1. Gd3CuGeS7 (space group P63), at 300 K: r²SCAN phonon frequency at 50% of cumulative κ$_{lat}$ (grain size 100 nm) 42 cm^-1, phonon frequency at 90% of cumulative κ$_{lat}$ (grain size 100 nm) 101 cm^-1